Pd6Au2Sb (space group #12) / r²SCAN / states at the Fermi level per eV per atom of its element (Pd 4d) 0.55 / states at the Fermi level per eV per atom of its element (Au 5d) 0.13 / states at the Fermi level per eV per atom of its element (Sb 5s) 0.18 / states at the Fermi level per eV per atom of its element (Sb 5p) 0.46
L12 FePt3, biaxial ε∥ = +1.6%, (001) plane / GGA-PBEsol (remark: not the ground state) / density 18.33 g/cm³ / mean distance to the nearest neighbour 2.723 Å / shortest distance from Fe to its first shell of neighbours 2.723 Å / longest distance from Fe to its first shell of neighbours 2.770 Å / strain normal to the (001) plane -1.881 % [experiment: unstrained FePt3 (isoferroplatinum, Pm-3m): density = 18.42 g/cm³ (calculated from X-ray cell)]
brannerite-type ZnV2O6 (space group C2/m), F on O's site, site 4i at 0.35 0 0.89, in the growth that favours it most / r2SCAN with HSE06 band edges / formation energy with Fermi level at valence band top (charge +1) -2.09 eV / formation energy with Fermi level at valence band top (charge 0) 0.29 eV
RbTlS (space group #62) / r2SCAN+rVV10 / volume 32.2 Å³ per atom